| formula | space group | theory | result |
|---|---|---|---|
| Ba₃Pt₂Ga₂ | #71 | DFT-r2SCAN | unit cell volume 411.9 Å³; number of formula units Z 2; volume per atom 29.42 Å³ |
| BaMgBi₂ | #139 | DFT-r2SCAN | conventional cell volume 553.3 Å³; number of formula units Z 4; volume per atom 34.58 Å³ |